DFT results

According to r2SCAN meta-GGA, Pd4BiAs (C2/c) has a PDOS(EF) of palladium 4d orbitals per eV per atom of Pd of 0.35, a PDOS(EF) of bismuth 6s orbitals per eV per atom of Bi of 0.065, a PDOS(EF) of bismuth 6p orbitals per eV per atom of Bi of 0.46, a PDOS(EF) of arsenic 4s orbitals per eV per atom of As of 0.072 and a PDOS(EF) of arsenic 4p orbitals per eV per atom of As of 0.56.
According to r2SCAN meta-GGA, In4La3 (Immm, orthorhombic) has a PDOS(EF) of lanthanum 5d orbitals per eV per atom of La of 0.99, a PDOS(EF) of lanthanum 4f orbitals per eV per atom of La of 0.059, a PDOS(EF) of indium 5s orbitals per eV per atom of In of 0.012 and a PDOS(EF) of indium 5p orbitals per eV per atom of In of 0.30.
According to r2SCAN meta-GGA, Tc3Ir (P63/mmc) has a PDOS(EF) of technetium 4d orbitals per eV per atom of Tc of 0.88 and a PDOS(EF) of iridium 5d orbitals per eV per atom of Ir of 0.75.
At the r2SCAN meta-GGA level, ordered CoIn0.5Ga0.5 (P4/mmm, tetragonal) shows a PDOS(EF) of cobalt 3d orbitals per eV per atom of Co of 0.66, a PDOS(EF) of indium 5s orbitals per eV per atom of In of 0.016, a PDOS(EF) of indium 5p orbitals per eV per atom of In of 0.16, a PDOS(EF) of gallium 4s orbitals per eV per atom of Ga of 0.016 and a PDOS(EF) of gallium 4p orbitals per eV per atom of Ga of 0.11.
According to r2SCAN meta-GGA, ordered Hf0.5Ti2.5Zn2 (P4/mmm, tetragonal) has a PDOS(EF) of hafnium 5d orbitals per eV per atom of Hf of 0.53, a PDOS(EF) of titanium 3d orbitals per eV per atom of Ti of 0.84 and a PDOS(EF) of zinc 3d orbitals per eV per atom of Zn of 0.009.
At the r2SCAN+rVV10 level, Mn2PaSe6 (C2/m) shows a PDOS(EF) of manganese 3d orbitals per eV per atom of Mn of 0.44, a PDOS(EF) of protactinium 6d orbitals per eV per atom of Pa of 0.17, a PDOS(EF) of protactinium 5f orbitals per eV per atom of Pa of 0.60 and a PDOS(EF) of selenium 4p orbitals per eV per atom of Se of 0.40.
At the r2SCAN meta-GGA level, MnMo4 (I4/m, tetragonal) shows a PDOS(EF) of molybdenum 4d orbitals per eV per atom of Mo of 0.63 and a PDOS(EF) of manganese 3d orbitals per eV per atom of Mn of 0.54.
According to r2SCAN meta-GGA, AuMgZr2 (P4mm, tetragonal) has a PDOS(EF) of zirconium 4d orbitals per eV per atom of Zr of 0.51 and a PDOS(EF) of gold 5d orbitals per eV per atom of Au of 0.049.
According to r2SCAN meta-GGA, SeY5 (Cm, monoclinic) has a PDOS(EF) of yttrium 4d orbitals per eV per atom of Y of 0.68 and a PDOS(EF) of selenium 4p orbitals per eV per atom of Se of 0.049.
According to r2SCAN meta-GGA, PdRuTa2 (P4/mmm, tetragonal) has a PDOS(EF) of tantalum 5d orbitals per eV per atom of Ta of 0.88, a PDOS(EF) of ruthenium 4d orbitals per eV per atom of Ru of 0.51 and a PDOS(EF) of palladium 4d orbitals per eV per atom of Pd of 0.25.
At the r2SCAN meta-GGA level, ordered Hf0.75Ti0.25Rh (P4/mmm, tetragonal) shows a PDOS(EF) of hafnium 5d orbitals per eV per atom of Hf of 0.79, a PDOS(EF) of titanium 3d orbitals per eV per atom of Ti of 1.24 and a PDOS(EF) of rhodium 4d orbitals per eV per atom of Rh of 0.68.
At the r2SCAN+rVV10 level, MgO8Pt3 (R-3m, rhombohedral) shows a PDOS(EF) of platinum 5d orbitals per eV per atom of Pt of 0.18 and a PDOS(EF) of oxygen 2p orbitals per eV per atom of O of 0.096.